1. tetragonal Cu₃InTe₄ (space group P4̄m2, #115), neutral In vacancy (V_In): r2SCAN change of the net moment by a vacancy 0.00 μB
2. Cu2HgSnTeSe3 (space group Cm), neutral Cu vacancy: r2SCAN+rVV10 change of the net moment by a vacancy 0.00 μB
3. orthorhombic NaSr₄CuSb₂Te₂ (space group Pmmn, #59), neutral Te vacancy (V_Te): r2SCAN+rVV10 change of the net moment by a vacancy 0.00 μB
4. hexagonal MgRh₃B₂ (space group P6/mmm, #191), neutral Mg vacancy (V_Mg): r2SCAN change of the net moment by a vacancy 0.00 μB
5. MnIr2 (space group Immm), neutral Ir vacancy: r2SCAN change of the net moment by a vacancy 0.60 μB
6. tetragonal CaAg₂Ge₂ (space group I4/mmm, #139), neutral Ca vacancy (V_Ca): r2SCAN change of the net moment by a vacancy 0.00 μB
7. monoclinic Bi₅TiNbWO₁₅ (space group Cc, #9), neutral O vacancy (V_O): r2SCAN change of the net moment by a vacancy 0.00 μB
8. tetragonal MgCdZn₂Se₄ (space group I4̄, #82), neutral Se vacancy (V_Se): HSE06 change of the net moment by a vacancy 0.00 μB
9. trigonal K₂W₇N₁₂ (space group P3̄1m, #162), neutral N vacancy (V_N): r2SCAN change of the net moment by a vacancy 0.00 μB
10. monoclinic Cu₂MgSiSe₃S (space group Cm, #8), neutral S vacancy (V_S): r2SCAN change of the net moment by a vacancy 0.00 μB